BEEF-vdW predicts that CsRu2As2 (I4/mmm) has a cell volume V of 252.6 Å³ and a number of formula units Z of 2.
GGA-PBEsol predicts that BaCaZnSb2 (Cmc21) has a unit cell volume of 606.7 Å³ and a number of atoms in the cell of 20.
r²SCAN+rVV10 gives Ba3Sr3As2N2 (P63/mmc) a volume of the conventional unit cell of 558.6 Å³ and a number of atoms in the cell of 20.
HSE12s gives Os3Pd4 (C2/m) a unit-cell volume (Z = 2) of 199.0 Å³.
r²SCAN+rVV10 gives Cu3SnO5 (P63/mmc) a cell volume of 206.3 Å³, a number of atoms in the cell of 18 and a volume per atom of 11.46 Å³.
r²SCAN+rVV10 predicts that NaLiMgGeSe4 (I-4) has a volume of the unit cell of 398.1 Å³ and a number of atoms in the cell of 16.
r²SCAN+rVV10 predicts that HfSnS3 (Pnma) has a unit cell volume of 473.8 Å³ and a number of atoms in the cell of 20.
GGA-PBEsol predicts that delta′-Ti2N has a cell volume V of 147.9 Å³ and a number of formula units Z of 4.
PET-MAD-S 1.6 (machine-learned potential) gives Ba2OI2 (Cmmm) a unit cell volume (10 atoms) of 347.9 Å³ and a volume per atom of 34.79 Å³.
DFT-LDA predicts that tetragonal CHN (I4mm) has a conventional cell volume of 63.71 Å³ and a number of atoms in the cell of 6.
GGA-PBEsol predicts that U3ReO12 (Im-3m) has a volume of the unit cell (Z = 2) of 532.6 Å³ and a volume per atom of 16.64 Å³.
PET-OMAD-S (machine-learned potential) predicts that FeSi-type RuSi (P213) has a volume of the conventional unit cell of 103.0 Å³ and a number of atoms in the cell of 8.